Simulation summary

Task: estimate the r2SCAN+rVV10 result for CdNaSi (P4/nmm) (at the lattice parameters of NaAlSi).
Answer: D(E) averaged from about 0.2 eV below to about 0.2 eV above EF 0.284 states/eV per atom

Q: What does r2SCAN+rVV10 give for C10H12O4N2 (P-1)?
A: The compression modulus is 22 GPa.

Q: What does r2SCAN meta-GGA give for Ba4Ir3O12Zn (R-3m)?
A: The volume dependence of the magnetic moment, ∂ln m/∂ln V is 1.42 and the B is 110 GPa.

Q: What does r2SCAN+SOC give for Na4P2Sr (R-3m)?
A: The CBM effective mass is 0.16 m_e.

Q: What does r2SCAN with HSE06 band edges give for a titanium vacancy (V_Ti) in O8Ti3Zn2 (P4_332) (at the chemical potential limit most favorable to the defect)?
A: The defect formation energy E^f for a mid-gap Fermi level is 5.31 eV.

Q: What does HSE06 hybrid DFT give for F7Na2RhZn (Imma)?
A: The calculated E_gap is 4.40 eV.

Q: What does HSE06 hybrid DFT give for a neutral boron interstitial defect (B_i) in Ba6GaSb2 (P31m) (27-atom host supercell, chemical potentials taken from the elemental phases) (remark: doubtful: it includes the strain energy of another functional's geometry)?
A: The formation energy E_f is 0.93 eV.

Task: estimate the r2SCAN meta-GGA result for C2CrY2 (C2/m).
Answer: maximum spin moment within an atomic sphere 1.03 Bohr magnetons

Q: What does r2SCAN+rVV10 with HSE06 band edges give for Pbcn W2C(101) on Pmn21 Cu3AsS4(010) (remark: this method failed a lab check: a barrier's change between two metals on one substrate)?
A: The Schottky barrier Φn is 0.51 eV and the Schottky barrier Φp is 0.46 eV.

Q: What does r2SCAN meta-GGA give for HfPSe (Immm)?
A: The absorption cross section per unit volume of a small sphere in water from 400 to 700 nm is 6.3 μm²/μm³ and the absorption cross section per unit volume of a small sphere in water from 700 to 1350 nm is 6.4 μm²/μm³.

Task: estimate the r2SCAN+rVV10 with HSE06 band edges result for a substitutional lithium impurity at the strontium site (Li_Sr) in P2Sr2Zn (Ibam).
Answer: acceptor ionization energy (-1/0) 0.02 eV and charge-state transition level (-1/0) under the CBM 1.38 eV

Q: What does r2SCAN+rVV10 give for the (311) surface of AtCu (F-43m) (remark: perhaps lowered by a distortion)?
A: The E_surf is 0.29 J/m².

Task: estimate the r2SCAN+rVV10 with HSE06 band edges result for Ag vacancy in Ag2GaAlSe4 (I-4) (site 2c at 0 0.5 0.25, in the growth that favours it most).
Answer: ΔEf(q = 0) with the Fermi energy at the VBM 0.81 eV and ΔEf(q = -1) with the Fermi energy at the VBM 0.89 eV

Task: estimate the r2SCAN+rVV10 result for Cl6PuSr (R-3).
Answer: E_above_hull 42 meV atom⁻¹, cohesion energy 4.09 eV/atom, ρ 3.79 g/cc and SOC-corrected formation energy -2.420 eV/atom

Q: What does r2SCAN+rVV10 give for AlCl6NaRb2 (Fm-3m)?
A: The compression modulus is 29 GPa.

Task: estimate the r2SCAN and HSE06 result for F6PtRh (P-1).
Answer: static dielectric constant 5.6